Simulation summary

crystal  symmetry  functional  ΔE_RPA relative to the competing phase mixture [meV/atom]
SnHfO3  No. 148  the RPA on the rivals' mixture (on r2SCAN's orbitals)  138